{"compound": "Mn2CoPt", "space_group": "P4/mmm, no. 123", "method": "TPSS", "net magnetic moment [μB per formula unit]": 9.03}